Simulation summary

## Ca2 Ir3 Pb1 [R-3m, #166]
r2SCAN results
remark: doubtful: it includes the strain energy of another functional's geometry
formation energy: -0.33 eV/atom

## B1 K1 N2 Na2 [I4/mmm, #139]
DD-r2SCANH results
calculated minimum direct energy gap: 4.950 eV